Crystal & Space group & Method & Result \\
\hline
LaRuIrB2 & I-4m2 & PBEsol & elastic constant C33 177.0 GPa; elastic constant C44 43.41 GPa; Drude plasma energy (mean over directions) 3.018 eV; Drude plasma energy (in the basal plane) 3.083 eV; Drude plasma energy (along c) 2.884 eV; resistivity times mean free path, ρλ (mean over directions) 28.89 10⁻¹⁶ Ω m² \\
chalcopyrite zinc germanium arsenide & I-42d & PBE & elastic constant C33 93.0 GPa; elastic constant C44 48.3 GPa; elastic constant C66 47.3 GPa \\
NbMo5 & P4/mmm & PBEsol & elastic constant C33 468.4 GPa; elastic constant C44 98.68 GPa; Drude plasma energy (mean over directions) 7.802 eV; Drude plasma energy (in the basal plane) 7.934 eV; Drude plasma energy (along c) 7.533 eV; resistivity times mean free path, ρλ (mean over directions) 7.024 10⁻¹⁶ Ω m² \\
filled skutterudite CeRu4Sb12 & - & r2SCAN+D4 & elastic constant C33 216 GPa; elastic constant C44 49.2 GPa; elastic constant C66 49.2 GPa \\
half-Heusler ZrCoSb & - & BLYP & elastic constant C33 229 GPa; elastic constant C44 58.2 GPa; elastic constant C66 58.2 GPa \\
ScTi2B6 & P6/mmm & r2SCAN & elastic constant C33 439.8 GPa; elastic constant C44 242.2 GPa; Poisson's ratio (Hill average) 0.107; longitudinal speed of sound in a polycrystal 11.64 km/s; transverse speed of sound in a polycrystal 7.716 km/s; elastic Debye temperature 1209 K \\